Computed values

1. Rb<sub>2</sub>NaInBr<sub>6</sub> (Fm-3m): r2SCAN+rVV10 cell volume 1314 Å³, number of formula units Z 4
2. LaCu<sub>2</sub>Sn<sub>2</sub> (C2/m): r2SCAN conventional cell volume (10 atoms) 216.0 Å³, volume per atom 21.60 Å³
3. Sc<sub>3</sub>Zn<sub>4</sub>Si<sub>2</sub> (P-62m): PET-OMAD-S (machine-learned potential) unit cell volume 145.1 Å³, number of formula units Z 1
4. Au<sub>3</sub>Zn<sub>2</sub>Al (Cmmm): r2SCAN unit cell volume 188.8 Å³, number of formula units Z 2
5. ordered Mg<sub>0.5</sub>Zn<sub>0.5</sub>SnO<sub>3</sub> (R3): PBE unit-cell volume (hexagonal axes, 30 atoms) 354.6 Å³
6. BiCuSeO (P4/nmm): r2SCAN volume of the conventional unit cell (8 atoms) 138.8 Å³
7. K<sub>2</sub>LiScBr<sub>6</sub> (I4/m): PET-OMat-S (machine-learned potential) conventional cell volume 614.0 Å³, number of atoms in the cell 20
8. WB<sub>4</sub> (tungsten tetraboride) (Immm): r2SCAN unit cell volume (Z = 2) 85.35 Å³